First-principles data

Q: What does PBEsol give for TbCu₄Au in F-43m, cubic?
A: The unit cell volume is 345.4 Å³ and the number of formula units Z is 4.

Task: estimate the r²SCAN+rVV10 result for SrBe₂P₂ in I4/mmm, tetragonal.
Answer: unit cell volume (Z = 2) 166.9 Å³ and volume per atom 16.69 Å³

Q: What does r²SCAN give for Sc₂RuZn in P4/mmm, tetragonal?
A: The unit cell volume is 69.88 Å³ and the number of atoms in the cell is 4.

Task: estimate the r²SCAN result for MgHfAuB₃ in P-3m1, trigonal.
Answer: unit cell volume (12 atoms) 142.6 Å³ and volume per atom 11.88 Å³

Task: estimate the rev-vdW-DF2 result for MoW2S4Se2 in P-3m1.
Answer: unit cell volume (9 atoms) 167.7 Å³

Q: What does rSCAN give for BaMgAg in I4/mmm, tetragonal?
A: The unit cell volume (12 atoms) is 385.2 Å³.

Task: estimate the r²SCAN result for La₆CoGe₂S₁₄ in P3, trigonal.
Answer: unit cell volume 542.6 Å³ and number of atoms in the cell 23

Task: estimate the r²SCAN result for antiperovskite Ca₃BiN in Pm-3m, cubic.
Answer: unit cell volume 116.9 Å³ and number of formula units Z 1

Task: estimate the PET-MAD-S 1.6 (machine-learned potential) result for Tl₄Ga₄Se₆TeS in Amm2, orthorhombic.
Answer: unit cell volume 863.5 Å³ and number of formula units Z 2

Q: What does HSE12 give for K₂Li₂HfSe₄ in C2/m, monoclinic?
A: The unit cell volume (Z = 2) is 437.2 Å³ and the volume per atom is 24.29 Å³.

Q: What does r²SCAN+U give for MnSnF₆ in P312, trigonal?
A: The unit cell volume is 109.4 Å³ and the number of atoms in the cell is 8.

Task: estimate the Stillinger-Weber (force field) result for ZnS in P63mc.
Answer: unit cell volume 632.3 Å³ and number of atoms in the cell 32

Q: What does MACE-MPA-0 (machine-learned potential) give for PbIn₂O₄ in C2/m, monoclinic?
A: The unit cell volume (Z = 2) is 233.3 Å³.

Q: What does HSE06+D3 give for CsAl₂SbTe₂ in P4₂/mmc, tetragonal?
A: The unit cell volume (12 atoms) is 389.6 Å³ and the volume per atom is 32.47 Å³.

Q: What does PET-OMat-S (machine-learned potential) give for SiSn in Ama2, orthorhombic?
A: The unit cell volume is 446.3 Å³ and the number of formula units Z is 8.

Task: estimate the LDA result for Nb₂MoO₈ in P1, triclinic.
Answer: unit cell volume 150.1 Å³, number of atoms in the cell 11 and volume per atom 13.64 Å³

Q: What does PBEsol give for Ba₂AuCu in Amm2, orthorhombic?
A: The unit cell volume is 251.1 Å³, the number of formula units Z is 2 and the volume per atom is 31.38 Å³.

Task: estimate the PBEsol result for GaAl₄As₄P in R3m, rhombohedral.
Answer: unit cell volume (hexagonal axes) 668.9 Å³ and number of formula units Z 3

Task: estimate the PET-MAD-S 1.6 (machine-learned potential) result for CsKWF₆ in P4/nmm, tetragonal.
Answer: unit cell volume 328.8 Å³ and number of formula units Z 2

Task: estimate the r²SCAN result for Sr₂AlNbO₆ in R-3m, rhombohedral.
Answer: unit cell volume (hexagonal axes, 60 atoms) 715.2 Å³ and volume per atom 11.92 Å³

Task: estimate the r²SCANh result for Ca4GeTe5 in R-3m.
Answer: unit cell volume (hexagonal axes, 30 atoms) 942.6 Å³

Task: estimate the PW91 result for RhAl₃ in Pm-3m, cubic.
Answer: unit cell volume (Z = 1) 58.52 Å³

Q: What does r²SCAN give for KGdS₄ in P4/nbm, tetragonal?
A: The unit cell volume (Z = 2) is 283.2 Å³.

Task: estimate the MS-B86bl result for ScPt2Ni in Cmmm.
Answer: unit cell volume (Z = 2) 117.5 Å³

Q: What does PBEsol give for Hf₂MoGa₂ in P4/mbm, tetragonal?
A: The unit cell volume is 173.8 Å³ and the number of atoms in the cell is 10.

Task: estimate the PBEsol result for AgCuAl₃ in I4mm, tetragonal.
Answer: unit cell volume (10 atoms) 150.2 Å³ and volume per atom 15.02 Å³

Q: What does r²SCAN give for Ni14CuAs in Amm2?
A: The unit cell volume is 344.6 Å³ and the number of atoms in the cell is 32.

Task: estimate the PBE result for TiWB3 in Cmcm.
Answer: unit cell volume 186.4 Å³ and number of atoms in the cell 20

Q: What does r²SCAN+rVV10 give for C₅H₅Br₂N in Pca2₁, orthorhombic?
A: The unit cell volume (52 atoms) is 671.3 Å³.

Q: What does r²SCAN give for Ba₂Zn₃CdO₆ in C2, monoclinic?
A: The unit cell volume is 336.4 Å³, the number of formula units Z is 2 and the volume per atom is 14.02 Å³.

Task: estimate the r²SCAN result for TiAlGe in Cmcm, orthorhombic.
Answer: unit cell volume (Z = 4) 188.4 Å³ and volume per atom 15.70 Å³

Q: What does r²SCAN give for SmPt₃Cu₂ in P6/mmm, hexagonal?
A: The unit cell volume (6 atoms) is 101.3 Å³.